{"formula": "CsGeB3O7", "sg": "Pna21, #33", "xc": "optB86b-vdW", "unit cell volume (48 atoms) [Å³]": 654.2}
{"formula": "AlS", "sg": "P2/m, #10", "xc": "DFT-r2SCAN", "cell volume V (32 atoms) [Å³]": 757.8}
{"formula": "AgSc2BiSe2", "sg": "I-4m2, #119", "xc": "PET-OMat-S (machine-learned potential)", "conventional cell volume [Å³]": 374.1, "number of formula units Z": 2, "volume per atom [Å³]": 31.18}
{"formula": "SrAu4S3", "sg": "P21/m, #11", "xc": "r2SCAN+rVV10", "volume of the conventional unit cell [Å³]": 1869, "number of atoms in the cell": 80}
{"formula": "fluorite-type AuAl2", "xc": "PET-OMAD-S (machine-learned potential)", "conventional cell volume (12 atoms) [Å³]": 216.5}
{"formula": "WZnAl2", "sg": "I-4m2, #119", "xc": "DFT-PBEsol", "volume of the conventional unit cell (8 atoms) [Å³]": 115.2}
{"formula": "BaTa2O6", "sg": "P4/mmm, #123", "xc": "DFT-r2SCAN", "conventional cell volume (9 atoms) [Å³]": 127.3, "volume per atom [Å³]": 14.14}
{"formula": "Li2CdSiTe4", "sg": "I-4, #82", "xc": "MACE-MPA-0 (machine-learned potential)", "cell volume V (Z = 2) [Å³]": 507.4}
{"formula": "Y4Te3SeS3", "sg": "C2, #5", "xc": "vdW-DF-cx", "conventional cell volume [Å³]": 605.7, "number of atoms in the cell": 22}
{"formula": "Zr2CrAu", "sg": "Fm-3m, #225", "xc": "DFT-HSE06", "remark": "doubtful: a missing or small moment may come from starting with too little spin, or none", "unit-cell volume [Å³]": 292.2, "number of formula units Z": 4}
{"formula": "ZrIrRhNi", "sg": "Pmmm, #47", "xc": "DFT-r2SCAN", "volume of the conventional unit cell (Z = 1) [Å³]": 58.34}
{"formula": "BaCaZr2O6", "sg": "P4/mmm, #123", "xc": "rigid-ion Morse (force field)", "unit cell volume [Å³]": 144.0, "number of formula units Z": 1}
{"formula": "Rb", "sg": "Im-3m, #229", "xc": "DFT-PBEsol", "unit cell volume (2 atoms) [Å³]": 172.3, "volume per atom [Å³]": 86.17}
{"formula": "NiCr3O6", "sg": "Pc, #7", "xc": "r2SCAN+U", "unit cell volume [Å³]": 192.0, "number of atoms in the cell": 20}
{"formula": "SrNbIr", "sg": "P4/nmm, #129", "xc": "DFT-r2SCAN", "unit cell volume (6 atoms) [Å³]": 152.8, "volume per atom [Å³]": 25.46}
{"formula": "Bi2AlGaO6", "sg": "R3", "xc": "r2SCAN+rVV10", "unit cell volume (hexagonal axes, 30 atoms) [Å³]": 343.7}
{"formula": "Al3P2Bi", "sg": "P-4m2, #115", "xc": "PET-MAD-S 1.6 (machine-learned potential)", "unit cell volume (12 atoms) [Å³]": 287.3}
{"formula": "Ga2In6Sb5PAs2", "sg": "Cm, #8", "xc": "DFT-r2SCAN", "volume of the unit cell [Å³]": 982.0, "number of formula units Z": 2, "volume per atom [Å³]": 30.69}
{"formula": "NaCuH2S2", "sg": "Pccm, #49", "xc": "DFT-r2SCAN", "unit cell volume [Å³]": 195.6, "number of formula units Z": 2}
{"formula": "Hf2FeSi", "sg": "Pmmn, #59", "xc": "DFT-PBEsol", "cell volume V (Z = 2) [Å³]": 129.6, "volume per atom [Å³]": 16.21}
{"formula": "W2Mo2S7Se", "sg": "Cm, #8", "xc": "rev-vdW-DF2", "cell volume (24 atoms) [Å³]": 439.1}
{"formula": "UWO6", "sg": "P4, #75", "xc": "r2SCAN+D4", "unit-cell volume [Å³]": 123.6, "number of formula units Z": 1}
{"formula": "Mg2AsBr", "sg": "R3m, #160", "xc": "PET-MAD-S 1.6 (machine-learned potential)", "cell volume (hexagonal axes, 12 atoms) [Å³]": 344.6, "volume per atom [Å³]": 28.72}
{"formula": "SrHfCoAs2", "sg": "I-4m2, #119", "xc": "DFT-HSE06", "unit cell volume [Å³]": 219.9, "number of formula units Z": 2}
{"formula": "CsAu3S2", "sg": "P-3m1, #164", "xc": "DFT-r2SCAN", "volume of the unit cell (Z = 1) [Å³]": 180.1}
{"formula": "MnAg3Au2", "sg": "C2/m, #12", "xc": "DFT-r2SCAN", "conventional cell volume [Å³]": 205.2, "number of atoms in the cell": 12}
{"formula": "calcite-type AlBO3", "xc": "DFT-r2SCAN", "conventional cell volume (hexagonal axes) [Å³]": 237.3, "number of formula units Z": 6}
{"formula": "Li2RuH6", "sg": "Immm, #71", "xc": "DFT-r2SCAN", "unit-cell volume (Z = 2) [Å³]": 126.2}
{"formula": "Lu(SeO3)F", "sg": "P21/c, #14", "xc": "r2SCAN+rVV10", "cell volume V (24 atoms) [Å³]": 304.6}
{"formula": "CdHgSTe", "sg": "P3m1, #156", "xc": "DFT-PBE", "cell volume [Å³]": 125.8, "number of formula units Z": 1, "volume per atom [Å³]": 31.44}
{"formula": "CsNiO2", "sg": "Cmcm, #63", "xc": "DFT-r2SCAN", "unit-cell volume [Å³]": 338.2, "number of formula units Z": 4}
{"formula": "Sn2SSe", "sg": "R-3m, #166", "xc": "PET-OMAD-S (machine-learned potential)", "unit-cell volume (hexagonal axes) [Å³]": 299.1, "number of formula units Z": 3}